Calculated properties

compound, symmetry, theory, remark, result
Lu3TiO, "Pm-3m, No. 221", HSE06, another spin order may be lower, magnetic moment 3.09 μB/formula unit
Ni2BeSi, "Fm-3m, No. 225", r2SCAN, -, net moment per formula unit 0.00 μB
Li6Mn5O8, "C2, No. 5", r2SCAN, -, magnetic moment 0.00 μB per formula unit
Nb4N5, "I4/m, No. 87", r2SCAN, -, total magnetic moment 0.00 μB per formula unit